Calculated properties

DFT-PBE run on rhombohedral V3NiSi4 [#146] finished: cell volume (hexagonal axes, Z = 3) = 309.4 Å³, volume per atom = 12.89 Å³
DFT-r2SCAN run on Ba3Ca2O5 [R-3m] finished: unit-cell volume (hexagonal axes, 30 atoms) = 542.4 Å³
DFT-r2SCAN run on UNi3Al2 [P6/mmm] finished: unit cell volume = 267.3 Å³, number of atoms in the cell = 18
DFT-PBE run on Ni [Fm-3m] finished: volume of the conventional unit cell = 43.52 Å³, number of atoms in the cell = 4
DFT-r2SCAN run on trigonal CdHgSe2 [#156] finished: unit cell volume = 469.2 Å³, number of formula units Z = 4
PET-OMAD-S (machine-learned potential) run on tetragonal AlCu [#123] finished: volume of the unit cell = 25.96 Å³, number of atoms in the cell = 2
DFT-PBEsol run on Cu finished: volume of the unit cell = 45.42 Å³, number of atoms in the cell = 4
DFT-PBE run on alpha-NiS [#194] finished: unit-cell volume = 53.55 Å³, number of formula units Z = 2, volume per atom = 13.39 Å³
DFT-r2SCAN run on hexagonal RbHg3 [#194] finished: volume of the unit cell (Z = 2) = 265.0 Å³, volume per atom = 33.12 Å³
rVV10 run on InSBr [Pmn21] finished: unit cell volume = 176.9 Å³, number of formula units Z = 2
r²SCAN+rVV10 run on cubic MnBiO3 [#221] finished: volume of the unit cell (Z = 1) = 57.53 Å³
SevenNet-l3i5 (machine-learned potential) run on CaScSe2 [R-3m] finished: cell volume V (hexagonal axes) = 275.6 Å³, number of formula units Z = 3, volume per atom = 22.96 Å³
r²SCAN+rVV10 run on LaV2Al20 [Fd-3m] finished: unit-cell volume = 3029 Å³, number of formula units Z = 8
DFT-r2SCAN run on chalcopyrite CuInSe2 [I-42d] finished: unit cell volume (Z = 4) = 393.0 Å³, volume per atom = 24.57 Å³
PBE+U run on monoclinic NaFeV2O7 [#13] finished: cell volume (22 atoms) = 286.0 Å³, volume per atom = 13.00 Å³
DFT (LDA) run on IrSF [P3m1] finished: conventional cell volume (Z = 1) = 42.21 Å³